r2SCAN with spin–orbit coupling predicts that holes in Ag4(SO4)Te in P2_13 (remark: The undoped crystal's own electrons and holes change the coefficient by 10 μV/K or more up to 10¹⁸ per cm³ at 900 K, and the second set's often at heavier doping and lower temperature too. Those values hang on the gap, and on giving electrons and holes the same relaxation time. r2SCAN usually makes a gap too narrow. HSE06 gives these bands a gap of 1.73 eV; The holes are so heavy that they may hop rather than move in bands, which the calculation assumes) has a 600 K Seebeck coefficient when doped to 1e+18 carriers per cubic centimeter of 775 uV/K, a 600 K Seebeck coefficient when doped to 1e+19 carriers per cubic centimeter of 576 uV/K, a 600 K Seebeck coefficient when doped to 1e+20 carriers per cubic centimeter of 378 uV/K and a 600 K Seebeck coefficient when doped to 1e+21 carriers per cubic centimeter of 180 uV/K.